Computed values

Within r2SCAN+rVV10, HfMgSe3 [Cmc2_1] is found to have a valence band DOS mass of 1.9 m0, a 300 K effective density of valence-band states NV of 6.7e+19 cm^-3 and an energy separation ΔE to the next valence band of 0.02 eV.